Calculated properties

Compound & Symmetry & System & Method & Frequency ω at which the normalized cumulative κ$_L$ reaches 50% [cm-1] & Frequency ω at which the normalized cumulative κ$_L$ reaches 90% [cm-1] \\
\hline
Mg$_3$Nb$_6$O$_{11}$ & P$\bar{3}$m1, trigonal & for T = 300 K & r²SCAN & 78 & 191 \\
CdSb$_2$ & I4$_1$22, tetragonal & for T = 600 K & r2SCAN+rVV10 & 24 & 68 \\
Ba$_2$OTe & Cmcm, orthorhombic & for T = 300 K & r2SCAN+rVV10 & 46 & 224 \\
Sn$_3$SeS$_3$ & P2$_1$/m, monoclinic & for T = 300 K & r2SCAN+rVV10 & 38 & 137 \\
La2ZrS5 & Pnma & at 600 K & r²SCAN & 45 & 132 \\
Cu$_2$CdGeSe$_2$S$_2$ & Fmm2, orthorhombic & for T = 300 K & r²SCAN & 28 & 67 \\
α-Ta5Si3 & I4/mcm & at 300 K & r²SCAN & 90 & 138 \\
YAlWO$_6$ & P$\bar{3}$1c, trigonal & for T = 300 K & r²SCAN & 67 & 176 \\